Calculated properties

MnCoSe2 [P-4m2, no. 115] / rVV10 (remark: doubtful) / lowest optical phonon frequency at Γ (imaginary shown as negative): 106.4 cm-1
double perovskite Ba2NiMoO6 / r2SCAN+U / mean free path at which the normalized cumulative κph reaches 0.5 at 300 K in r²SCAN+U BTE calculations: 32.1 nm / four-phonon scattering fraction for heat-carrying modes at 300 K from the Boltzmann transport equation with r2SCAN+U: 7.1 %
Tl3Y2ScTe6 [C2/m, no. 12] / HSE06 / theoretical smallest direct band-gap energy Eg,dir: 1.40 eV / theoretical band gap including spin-orbit coupling: 0.71 eV / theoretical smallest direct gap including spin–orbit coupling (SOC): 1.13 eV
Ge2Sb2Se5 [Cm, no. 8] / HSE06 / theoretical energy gap: 0.2 eV
La8SiSe4S3 [R-3m, no. 166] / r2SCAN+rVV10 / average partial charge on lanthanum by Bader partitioning: 1.56 e / average partial charge on silicon by Bader partitioning: -1.97 e / average partial charge on selenium by Bader partitioning: -1.45 e / average partial charge on sulfur by Bader partitioning: -1.58 e
tetragonal MoO2(001) on top of trigonal GaAsO4(01-12) / r2SCAN+rVV10 with HSE06 band edges (remark: this method failed a lab check: a barrier's change between two metals on one substrate) / φBn: 1.56 eV / φBp: 3.75 eV
Bi6ZrO8(PO4)2 [C2] / r²SCAN (remark: signs depend on the cell's orientation) / r43 (ionic): 3.40 pm/V / r61 (ionic): 2.31 pm/V / r32 (ionic): 1.72 pm/V / r12 (ionic): 0.96 pm/V / r22 (ionic): 0.69 pm/V / r52 (ionic): -0.36 pm/V
Fe13Ga9 [C2/m] / r²SCAN / average partial charge on iron by Bader partitioning: 0.06 e / average partial charge on gallium by Bader partitioning: -0.08 e
MgHg2Te3 [Imm2, no. 44], temperature: 300 / Boltzmann equation in the hybrid HSE06 / average lattice thermal conductivity at 300 K from the Boltzmann transport equation (HSE06): 1.21 W/(m·K) / phonon thermal conductivity κph in the direction where it is lowest, from the Boltzmann equation with HSE06 at 300 K: 1.03 W/(m·K) / lattice thermal conductivity anisotropy ratio κ_max/κ_min at 300 K (BTE, HSE06): 1.34 / HSE06 mean relative line width of the phonon modes at 300 K from the Peierls-Boltzmann equation: 4.90 % / relative coherence contribution to the lattice thermal conductivity at 300 K (BTE, HSE06): 6.00 %
Mg14MnBi [Amm2, no. 38] / r²SCAN / nearest-neighbour spacing d(Mg–Mg): 3.09 Å / shortest Mg–Mn bond length: 3.11 Å / shortest Mn–Bi bond length: 3.16 Å
Cs2CaI4 [I4/mmm] / HSE06+BSE / lowest direct exciton binding energy: 0.808 eV / refractive index n at 589 nm with electron-hole interaction: 1.989
amorphous-SiO2/mostly crystalline HfO2 interface with an oxide layer of Sc and V in a 75:25 ratio / r²SCAN (remark: a learned potential made the glass) / Vth shift: -0.195 V / thickness increase: 2.513 Å / energy relative to the crystalline oxide, normalised per cation: 0.119 eV
Fe4OF7 [Cc, no. 9] / r2SCAN+U / formation energy from the elements: -2.4 eV atom⁻¹
Nb4O5 [P4_2/nmc, no. 137] / PBEsol / ρ_calc: 7.15 g/cm^3 / energy above the convex hull of competing phases: 35 meV/atom / density of states at the Fermi level: 0.30 per eV per atom
Ti3VZn2 [Cmmm, no. 65] / r²SCAN / V-site Vzz: 2.01 ×10²¹ V/m² / EFG asymmetry parameter η at the V site: 0.01 / V quadrupolar coupling constant CQ (absolute value): 2.53 MHz / highest pure quadrupole resonance frequency of vanadium: 0.542 MHz
BaAlGeH [P3m1, no. 156] / r²SCAN (remark: signs depend on the cell's orientation) / electronic EO coefficient r33^el: -10.3 pm/V / electronic EO coefficient r51^el: -1.61 pm/V / electronic EO coefficient r22^el: -0.38 pm/V / electronic EO coefficient r13^el: -1.25 pm/V